Calculated properties

DFT (r2SCAN) gives Fe3LiNi12 [Im-3m, #229] a mean atomic volume of 10.8 Å^3/atom.
hybrid DFT (HSE06) predicts that CN2Ni(10-10) [P6_3/mmc, #194] (CN2 termination above 2 Ni, from the bulk band edges) has a valence band maximum below the vacuum level of 6.60 eV.
HSE06+D3(BJ) gives MoNbS6Ti [P3m1, #156] (+1% biaxial strain in the (0001) plane) a calculated E_g of 0.00 eV.
DFT (r2SCAN) gives Au3Ba2SnZn4 [P-4m2, #115] a width of the hyperbolic frequency range of 0.00 eV and an average interband dielectric loss factor ε″ over the 800–2500 nm band of 37.